AlPdZrLi (P-43m, #215)
functional: MACE-MPA-0 (machine-learned potential)
unit cell volume (16 atoms): 260.2 Å³
volume per atom: 16.26 Å³

TlK2AsBr6 (R3, #146)
functional: r²SCAN
unit cell volume (hexagonal axes): 1089 Å³
number of formula units Z: 3

AlGa2NSb2 (Imm2, #44)
functional: GGA-PBE
unit-cell volume (Z = 2): 266.9 Å³
volume per atom: 22.24 Å³

Cd4S2SeTe (C2/m, #12)
functional: DFT-LDA
conventional cell volume: 340.8 Å³
number of formula units Z: 2
volume per atom: 21.30 Å³

2H-AlCuO2
functional: DFT-LDA
cell volume: 76.90 Å³
number of atoms in the cell: 8
volume per atom: 9.612 Å³

B20 CoGe
functional: GGA-PBEsol
unit-cell volume (Z = 4): 95.79 Å³

CoNbSi (F-43m, #216)
functional: r²SCAN
unit cell volume (Z = 4): 175.3 Å³

SrPbF6 (R-3)
functional: GAM
unit cell volume (hexagonal axes, 24 atoms): 551.8 Å³

Zr2HfO6 (P2_1/c, #14)
functional: r²SCAN
volume of the conventional unit cell (Z = 4): 421.9 Å³

YLuO3 (P2_1/m, #11)
functional: HSE
unit cell volume: 162.5 Å³
number of atoms in the cell: 10

CsCuBr3 (I4/mmm)
functional: DFT-LDA
unit cell volume (Z = 4): 530.1 Å³

Cu5Ni (C2/m, #12)
functional: GGA-PBEsol
unit cell volume: 133.7 Å³
number of atoms in the cell: 12
volume per atom: 11.14 Å³

Al4In2AsPSb4 (Cm, #8)
functional: r²SCAN
volume of the unit cell: 685.1 Å³
number of formula units Z: 2

Sn3Ag2Ni (P3m1, #156)
functional: optPBE-vdW
unit-cell volume: 133.4 Å³
number of formula units Z: 1

Cs2CdCl3I (I4mm)
functional: DFT-LDA
volume of the unit cell: 477.3 Å³
number of formula units Z: 2

PbCu2STeSe (P2_1, #4)
functional: GGA-PBEsol
volume of the unit cell (12 atoms): 292.8 Å³

Y3TaN4 (C2/m)
functional: r²SCAN
volume of the unit cell (16 atoms): 211.4 Å³
volume per atom: 13.21 Å³

CuNiSc (Imma, #74)
functional: r²SCAN
unit-cell volume: 168.3 Å³
number of formula units Z: 4
volume per atom: 14.02 Å³

fcc Ag
functional: optB86b-vdW
unit-cell volume: 68.37 Å³
number of atoms in the cell: 4
volume per atom: 17.09 Å³

Sc4Se5S (C2/m, #12)
functional: r²SCAN
unit cell volume: 476.0 Å³
number of atoms in the cell: 20

Bi (C2/m, #12)
functional: MACE-MPA-0 (machine-learned potential)
cell volume (4 atoms): 139.3 Å³

NbScN2 (P6_3/mmc, #194)
functional: GGA-PBEsol
unit cell volume: 84.64 Å³
number of formula units Z: 2
volume per atom: 10.58 Å³

CsAuSnTe3 (C2/m)
functional: r²SCAN+rVV10
unit-cell volume: 936.5 Å³
number of formula units Z: 4
volume per atom: 39.02 Å³

Ti2S3 (Cmc2_1, #36)
functional: r²SCAN+rVV10
unit cell volume (40 atoms): 695.2 Å³